Computed values

Q: What does HSE06 give for Pb3P4O13 (P-1)?
A: The theoretical bandgap is 5.5 eV.

Task: estimate the r2SCAN result for Y2TiSi2 (P4/mbm).
Answer: theoretical bandgap 0.0 eV